Calculated properties

[TM] CdPt4PdSb in P4/mmm, tetragonal: conventional cell volume (Z = 1) = 119.6 Å³, volume per atom = 17.08 Å³
[rVV10] CH7P7O4 in Pc: conventional cell volume (Z = 2) = 558.7 Å³
[r²SCAN+rVV10] Cs4TaP3 in Immm, orthorhombic: conventional cell volume = 1331 Å³, number of atoms in the cell = 32
[DFT (r2SCAN)] Pd4Zn3Al in I4/mmm, tetragonal: conventional cell volume (Z = 2) = 224.0 Å³
[r²SCAN+rVV10] CsCaCl3 in P6_3/mmc, hexagonal: conventional cell volume (30 atoms) = 943.2 Å³, volume per atom = 31.44 Å³
[BEEF-vdW] Sc2HCl in P3m1: conventional cell volume (4 atoms) = 67.20 Å³
[SOGGA] Ta4GaC2As in P-6m2: conventional cell volume (8 atoms) = 111.3 Å³, volume per atom = 13.91 Å³
[DFT (PBEsol)] Ta3NbN4 in Pmm2, orthorhombic: conventional cell volume = 85.10 Å³, number of formula units Z = 1
[r²SCAN+U] RbK2FeF6 in Fm-3m, cubic: conventional cell volume = 737.2 Å³, number of atoms in the cell = 40
[DFT (PBE)] MnFeO2 in I41/amd: conventional cell volume (Z = 4) = 167.6 Å³
[DFT (LDA)] Li2In in Cmcm, orthorhombic: conventional cell volume (Z = 4) = 204.4 Å³
[MACE-MPA-0 (machine-learned potential)] RbLi2I3 in Immm, orthorhombic: conventional cell volume = 441.7 Å³, number of atoms in the cell = 12
[DFT (PBEsol)] SmZn5 in P6/mmm, hexagonal: conventional cell volume (6 atoms) = 102.0 Å³
[PET-OMat-S (machine-learned potential)] MnNi5Ga6 in Immm (remark: not the ground state): conventional cell volume = 298.3 Å³, number of atoms in the cell = 24
[DFT (PBEsol)] Au5InP in P4/mmm, tetragonal: conventional cell volume (7 atoms) = 125.6 Å³
[DFT (r2SCAN)] Sc2Zr3N4 in Immm, orthorhombic: conventional cell volume = 236.5 Å³, number of formula units Z = 2